First-principles data

crystal & symmetry & case & theory & remark & surface energy [J/m²] \\
\hline
PrIr2Si2 & Pnma & (201) surface & r2SCAN & - & 1.5 \\
CaYAuAg & F-43m, No. 216 & (110) facet, slab thickness = 10.1 Å & rMS-RPBEl & doubtful: it includes the strain energy of another functional's geometry & 0.8 \\